{"formula": "Ni6GeSi", "sg": "Fm-3m", "xc": "r²SCAN", "magnetic moment [μB/formula unit]": 0.00}
{"formula": "SrCaMn₂O₆", "sg": "No. 187", "xc": "r²SCAN+U", "magnetic moment [μB per formula unit]": 0.00}
{"formula": "Mn₃CoSb₅", "sg": "No. 20", "xc": "r²SCAN+rVV10", "magnetic moment [μB/formula unit]": 11.42}
{"formula": "Sc₂CuHg", "sg": "No. 225", "xc": "r²SCAN", "magnetic moment [μB/formula unit]": 0.00}
{"formula": "PuIr₃B₂", "sg": "No. 191", "xc": "PBEsol+SOC", "remark": "other calculations of this phase find no net moment", "net magnetic moment [μB/formula unit]": 4.81}
{"formula": "Fe₂NiCu₂", "sg": "No. 71", "xc": "GGA-PBEsol", "remark": "another spin order may be lower", "total magnetic moment [μB per formula unit]": 5.47}
{"formula": "Sc₂BiSe", "sg": "No. 194", "xc": "vdW-DF-cx", "magnetic moment per formula unit [μB]": 0.00}
{"formula": "TmCuO₂", "sg": "No. 58", "xc": "r²SCAN", "remark": "4f moments left out", "total magnetic moment [μB/formula unit]": 0.00}